Simulation summary

BaAl2 in P6/mmm / r²SCAN / optical absorption per unit volume of a small spherical particle in water between 400 and 700 nm 14 μm²/μm³ / optical absorption per unit volume of a small spherical particle in water between 700 and 1350 nm 10 μm²/μm³
ordered Sr0.5Ca0.5Ir2 in No. 216 / r²SCAN / Sr 4d PDOS at E_F (states/eV/Sr atom) 0.098 / Ca 3d PDOS at E_F (states/eV/Ca atom) 0.074 / Ir 5d PDOS at E_F (states/eV/Ir atom) 0.82
Pm-3m NbIr3 (110)/I4/mmm Bi2O2Se (103) junction / r2SCAN+rVV10 / minimum distance across the interface d_min 2.06 Å
C8H8CoN4O2S2 in P21/c, (001) surface, ending in HO over H / r2SCAN+rVV10 / γ_surf 0.21 J/m2
Mg3MoN4 in Pmn21, Mg vacancy, site 2a at 0 0.16 0 / r2SCAN with HSE06 band edges (remark: further charges may be stable) / PL FWHM (300 K, electron capture, initial charge -1) 0.47 eV
SrAuCd in Pnma / r²SCAN / K_0 51 GPa
Pb2Cu(PO4)2 in No. 12 / r2SCAN+U / magnitude of the Cu spin magnetic moment with spin-orbit coupling 0.72 μB
Ir3PtCu2B3 in No. 38 / r²SCAN / stiffness matrix element C11 478 GPa / stiffness matrix element C12 197 GPa / stiffness matrix element C13 185 GPa / stiffness matrix element C22 388 GPa / stiffness matrix element C23 208 GPa / stiffness matrix element C33 298 GPa
Hf3Cr3AsP2 in P-62m / MGGAC / density of electronic states g(E) within roughly 0.4 eV on either side of the Fermi level 0.745 states/eV per atom
ordered RuGa0.2Al0.8 in No. 123 / r²SCAN / electronic DOS at the Fermi energy 0.78 per eV per atom
TbAgAl2 in No. 63 / r²SCAN / volume 19.7 A^3/atom
Fe2Ni in P-3m1 / r²SCAN / net magnetization 2.17 T / spin polarization of the density of states at the Fermi level -72 %